crystal & space group & system & functional & result \\
\hline
PdSrTeO₆ & P312 & palladium on the tellurium site & the study of a defect (r²SCAN, against HSE06's band edges) & defect formation energy for a midgap Fermi level, minimized over the allowed atomic chemical potentials 3.41 eV \\
Ti₃O₃N₂ & C2/m & substitutional aluminum impurity at the titanium site & the study of a defect (r²SCAN, against HSE06's band edges) & defect formation energy for a midgap Fermi level, minimized over the allowed atomic chemical potentials 1.19 eV \\
Cu₂BaTe₂ & Pnma & hydrogen interstitial & the study of a defect (r²SCAN, against HSE06's band edges) & defect formation energy for a midgap Fermi level, minimized over the allowed atomic chemical potentials 1.48 eV \\
Ga₅Sc₃O₁₂ & Ia-3d & carbon interstitial & the study of a defect (r²SCAN, against HSE06's band edges) & defect formation energy for a midgap Fermi level, minimized over the allowed atomic chemical potentials 4.39 eV \\
ordered ZnSe₀.₇₅S₀.₂₅ & P-43m & hydrogen interstitial & the study of a defect (r²SCAN, against HSE06's band edges) & defect formation energy for a midgap Fermi level, minimized over the allowed atomic chemical potentials 1.83 eV \\
delafossite AlAgO₂ & R-3m & substitutional scandium impurity at the aluminum site & the study of a defect (r²SCAN+rVV10, against HSE06's band edges) & defect formation energy for a midgap Fermi level, minimized over the allowed atomic chemical potentials 0.89 eV \\
antifluorite K₂Se & - & substitutional arsenic impurity at the selenium site & the study of a defect (r²SCAN, against HSE06's band edges) & defect formation energy for a midgap Fermi level, minimized over the allowed atomic chemical potentials 0.74 eV; acceptor-related emission peak energy 1.77 eV; classical capture barrier 1.85 eV \\
Mg₃BN₃ & P4/mmm & substitutional sodium impurity at the magnesium site & the study of a defect (r²SCAN, against HSE06's band edges, with one trapped carrier's self-interaction removed) & defect formation energy for a midgap Fermi level, minimized over the allowed atomic chemical potentials 0.54 eV; defect formation energy at mid-gap on the lowest-energy site under the most favorable growth conditions 0.54 eV \\
Sc₂GeTe₄ & C2/m & germanium on the scandium site & the study of a defect (r²SCAN+rVV10, against HSE06's band edges) & defect formation energy for a midgap Fermi level, minimized over the allowed atomic chemical potentials -0.04 eV; defect formation energy at mid-gap on the lowest-energy site under the most favorable growth conditions -0.04 eV \\
AlGeAsO₆ & Pmn2₁ & fluorine interstitial & the study of a defect (r²SCAN, against HSE06's band edges) & defect formation energy for a midgap Fermi level, minimized over the allowed atomic chemical potentials 5.87 eV; fluorine interstitial defect formation energy relative to the pure element, with the Fermi level at midgap 3.06 eV \\
Sc₂Mg₂SbN₅ & P-1 & substitutional zinc impurity at the scandium site & the study of a defect (r²SCAN+rVV10, against HSE06's band edges) & defect formation energy for a midgap Fermi level, minimized over the allowed atomic chemical potentials 0.56 eV \\
MgGeP₂ & Pna2₁ & substitutional lithium impurity at the magnesium site & the study of a defect (r²SCAN, against HSE06's band edges) & defect formation energy for a midgap Fermi level, minimized over the allowed atomic chemical potentials 0.70 eV \\
Be₄CdTe₅ & Imm2 & hydrogen interstitial & the study of a defect (r²SCAN+rVV10, against HSE06's band edges) & defect formation energy for a midgap Fermi level, minimized over the allowed atomic chemical potentials 1.45 eV \\
Ba3Y2O6 & I4/mmm & Mg on Y's site & the study of a defect (r²SCAN, against HSE06's band edges, with one trapped carrier's self-interaction removed) & defect formation energy for a midgap Fermi level, minimized over the allowed atomic chemical potentials -0.15 eV \\
Ba2GaNbO6 & Fm-3m & K on Ba's site & the study of a defect (r²SCAN, against HSE06's band edges, with one trapped carrier's self-interaction removed) & defect formation energy for a midgap Fermi level, minimized over the allowed atomic chemical potentials 0.02 eV \\